Simulation summary

| crystal | symmetry | functional | result |
|---|---|---|---|
| KAg2SbS4 | I-42m, no. 121 | r²SCAN+rVV10 | mean mass of the heavier carrier 0.59 mₑ |
| hexagonal Li2O2 | P63/mmc | r²SCAN | mean mass of the heavier carrier 3.78 mₑ; ratio of the heavier carrier's mean mass to the lighter one's 4.00 |
| SrCaPb2S4 | P2_1/m, no. 11 | r²SCAN | mean mass of the heavier carrier 0.25 mₑ |
| MgCd2P2 | P-3m1, no. 164 | r²SCAN | mean mass of the heavier carrier 0.54 mₑ |
| CdZnSi2As4 | I-4, no. 82 | r²SCAN+rVV10 | mean mass of the heavier carrier 0.42 mₑ |
| CaSc2O4 | Fd-3m | r²SCAN | mean mass of the heavier carrier 1.88 mₑ; ratio of the heavier carrier's mean mass to the lighter one's 2.02 |
| SrCa(TeO3)2 | P2_1/c, no. 14 | r²SCAN | mean mass of the heavier carrier 1.78 mₑ; ratio of the heavier carrier's mean mass to the lighter one's 1.18 |
| BeSiP2 | I-42d, no. 122 | r²SCAN | mean mass of the heavier carrier 0.43 mₑ |